DFT results

Compound	Space group	System	Theory	Remark	Smallest principal hole effective mass (HSE06) [m_e]	Assured hole density-of-states effective mass (HSE06) [m_e]	Nv*K* for holes (HSE06)	Assured hole complexity factor calculated with the HSE06 hybrid functional	HSE06 minimum direct VB1–VB2 splitting near the VBM [eV]
Sr3Fe2O5Cl2	I4/mmm	carriers: holes	HSE	without spin-orbit coupling	0.67	2.71	8.6	4.5	0.00